Computed values

When Au<sub>5</sub>Sn<sub>2</sub> (space group P4/mmm) is calculated with PBEsol, the lowest optical phonon at the zone centre (negative if imaginary) is 39.05 cm⁻¹, the resistivity from phonons at 300 K (in the basal plane) is 21.30 μΩ cm, the resistivity from phonons at 300 K (along c) is 34.47 μΩ cm, the electron-phonon coupling constant λ is 0.712 and the electrons' mean free path at 300 K is 5.821 nm. When ZnTiAs<sub>2</sub>O<sub>6</sub> (space group Cm) is calculated with r2SCAN, the bulk over shear modulus is 2.69, the longitudinal sound speed is 4.98 km/s, the transverse sound speed is 2.48 km/s, the mean sound speed is 2.78 km/s, the Debye temperature is 347 K and the minimum lattice thermal conductivity is 0.97 W/(m K). When C7H5NO5 (space group P-1) (+1.5% biaxial strain in the (001) plane, other dimensions held) is calculated with r2SCAN+D3(BJ)-ATM (remark: doubtful), the hole mass (harmonic mean over directions) is 4.228 m_e. We ran r2SCAN on ScMgIr2 (space group Fm-3m) and found that its plasma frequency is 7.22 eV, its rms Fermi velocity is 8.81 ×10⁵ m/s and its resistivity times mean free path is 8.57 ×10⁻¹⁶ Ω m². When Y<sub>3</sub>Au<sub>3</sub>Bi<sub>4</sub> (space group I-43d) (temperature: 600 K) is calculated with r2SCAN+rVV10, the frequency below which heat is carried in 100 nm grains (50%) is 26 cm-1 and the frequency below which heat is carried in 100 nm grains (90%) is 59 cm-1. We ran r2SCAN+rVV10 shifted to the HSE06 gap on Na<sub>4</sub>HgBi<sub>2</sub> (space group R-3m) and found that its calculated onset above band gap is 0.53 eV, its onset of direct absorption at 10 per μm is 1.88 eV and its efficiency of an ideal solar cell 0.5 μm thick by direct absorption is 11.0 %. When Ti<sub>2</sub>PdNi<sub>3</sub>Al<sub>2</sub> (space group P3m1) (uniaxially strained by -1% along [1-100]) is calculated with r2SCAN, the density of states within about 0.2 eV of the Fermi level is 0.657 states/eV per atom, the energy relative to the unstrained cell is 0.978 meV/atom and the uniaxial stress, positive in tension is -2.051 GPa. We ran r2SCAN+U on Ca<sub>3</sub>Mn<sub>2</sub>Si<sub>3</sub>O<sub>12</sub> (space group I4<sub>1</sub>/a) and found that its energy above hull is 5 meV/atom and its density is 3.82 g/cm³. When Ti<sub>2</sub>NbBi (space group P4/mmm) is calculated with r2SCAN, the unscreened plasma energy of free electrons is 3.83 eV, the least unscreened plasma energy over polarisations is 3.42 eV, the lowest plasmon is 17.56 eV, the sunlight absorbed by an opaque piece is 43 %, the daylight through a 10 nm film is 18 % and the width of hyperbolic range is 0.00 eV. We ran r2SCAN on SrMgSSe (space group R3m) and found that its density is 3.886 g/cm³, its mean distance to the nearest neighbour is 2.804 Å, its lattice constant a is 4.067 Å, its lattice constant c is 19.96 Å and its mean distance from the Mg site to its 6 nearest neighbours is 2.757 Å. When Rb<sub>3</sub>AcBi<sub>2</sub>Se<sub>6</sub> (space group C2/m) is calculated with r2SCAN+rVV10, the mean electron effective mass is 0.73 electron masses. We ran PET-OMat-S (machine-learned potential) on a (1 0 1) slab of PtAu<sub>5</sub>Ag<sub>4</sub> (space group P4/mmm) (t<sub>film</sub> = 11.3 Å) and found that its surface energy is 0.96 J/m². When nickel dichromate (space group P2<sub>1</sub>/c) (temperature: 300) is calculated with Boltzmann equation in r2SCAN+U, the mean width of the phonons, as a share of their frequency, at 300 K by the Boltzmann equation in r2SCAN+U is 3.35 % and the share of the lattice thermal conductivity that is tunnelling between modes at 300 K by the Boltzmann equation in r2SCAN+U is 27.92 %. We ran r2SCAN+rVV10 on NaLi<sub>2</sub>ICl<sub>6</sub> (space group P1) and found that its mean electron effective mass is 2.40 electron masses. When antifluorite sodium sulphide (space group Fm-3m) is calculated with LAK, the bulk modulus is 33 GPa. Experiment gives it a bulk modulus of 49.4 GPa (antifluorite). We ran r2SCAN on UPb (space group I41/amd) and found that its absorption of a small sphere in water (400 to 700 nm) is 12 μm²/μm³ and its absorption of a small sphere in water (700 to 1350 nm) is 4.5 μm²/μm³. When the (100) surface of LaZnSbO (space group P4/nmm) (ending in LaZnSbO over LaZnSbO, from the bulk band edges) is calculated with HSE06, the surface ionization energy is 3.48 eV. We ran r2SCAN on Y<sub>8</sub>NiSe<sub>3</sub>S<sub>4</sub> (space group R-3m) and found that its mean Bader basin volume (Y) is 15.8 Å³, its mean Bader basin volume (Ni) is 29.3 Å³, its mean Bader basin volume (Se) is 30.8 Å³ and its mean Bader basin volume (S) is 28.1 Å³. We ran r2SCAN + SOC on holes in Zn2GeSiAs4 (space group I-42m) (remark: The undoped crystal's own electrons and holes change the coefficient by 10 μV/K or more up to 10¹⁹ per cm³ at 300 K, up to 10²⁰ at 600 K and up to 10²⁰ at 900 K, and the second set's often at heavier doping and lower temperature too. Those values, of which some even have their sign reversed, hang on the overlap, and on giving electrons and holes the same relaxation time. r2SCAN can close a real gap. HSE06 gives these bands a gap of 0.35 eV) and found that its Seebeck coefficient at 300 K (doping 1e+18 per cm³) is -30 μV/K, its Seebeck coefficient at 300 K (doping 1e+19 per cm³) is 104 μV/K, its Seebeck coefficient at 300 K (doping 1e+20 per cm³) is 104 μV/K and its Seebeck coefficient at 300 K (doping 1e+21 per cm³) is 38 μV/K. We ran r2SCAN on Li<sub>2</sub>Co<sub>12</sub>P<sub>7</sub> (space group P-6) and found that its bulk modulus is 194 GPa. When scandium niobate (space group C2/c) is calculated with PBEsol, the shear modulus (Hill average) is 55.43 GPa, the Young's modulus (Hill average) is 149.4 GPa, the Poisson's ratio (Hill average) is 0.347, the longitudinal speed of sound in a polycrystal is 6.772 km/s and the transverse speed of sound in a polycrystal is 3.274 km/s. We ran r2SCAN+D3(BJ) on C<sub>32</sub>H<sub>16</sub>O<sub>6</sub> (space group P2<sub>1</sub>/c) (at 2 GPa) (remark: without LO-TO splitting) and found that its highest zone-center phonon frequency is 3244 cm⁻¹. When ordered Li<sub>2</sub>Mg<sub>0.75</sub>Cd<sub>0.25</sub>SiTe<sub>4</sub> (space group P-4) is calculated with Meep, on r2SCAN with the gap of HSE06, the wire-grid extinction ratio at 248 nm is 56.9 dB and the wire-grid transmittance at 248 nm is 41 %. When MnNi<sub>2</sub>Pd<sub>8</sub> (space group C2/m) is calculated with r2SCAN, the log moment slope with log volume is 0.16 and the hydrostatic bulk modulus is 168 GPa. When BaZn2Si2 (space group I4/mmm) is calculated with r2SCAN, the mean Bader charge (Ba) is 1.22 e, the mean Bader charge (Zn) is 0.09 e and the mean Bader charge (Si) is -0.70 e. We ran HSE06 on Li2RhCl6 (space group P2_1/c) and found that its calculated band gap is 1.49 eV. When hexagonal molybdenum phosphide (0001) on cubic strontium fluoride (111) is calculated with r2SCAN+rVV10 (remark: this method failed a lab check: work of separation), the work of separation is 0.680 J/m². When BiNiCrO<sub>5</sub> (space group P-1) is calculated with r2SCAN+U, the mean Bader charge (Bi) is 1.95 e, the mean Bader charge (Ni) is 1.39 e, the mean Bader charge (Cr) is 2.10 e and the mean Bader charge (O) is -1.09 e. We ran HSE06 on BaIn<sub>2</sub>Te<sub>2</sub>S<sub>2</sub> (space group Cccm) and found that its electronic permittivity is 5.91, its refractive index is 2.43, its birefringence is 0.509, its reflectance below the gap is 0.174 and its electronic polarisability is 34.6 Å³ per formula unit. When Al<sub>5</sub>SiS<sub>4</sub> (space group I4/m) (at 12 GPa) is calculated with LDA, the calculated band gap is 0.00 eV. We ran r2SCAN+rVV10 on hexagonal palladium monotelluride (10-10) on monoclinic lanthanum disilicate (001) and found that its shortest distance across is 2.06 Å and its interface dipole is 0.657 eV. We ran r2SCAN on Rb2PaF7 (space group C2/c) and found that its mean phonon frequency (Rb) is 82 cm-1, its mean phonon frequency (Pa) is 145 cm-1 and its mean phonon frequency (F) is 264 cm-1.